Computed values

DFT (r2SCAN) gives La2NiOsO6 in R-3 a unit cell volume (hexagonal axes) of 367.8 Å³, a number of formula units Z of 3 and a volume per atom of 12.26 Å³. DFT (r2SCAN) gives SrCa3Pt in No. 65 a unit cell volume (Z = 4) of 706.6 Å³.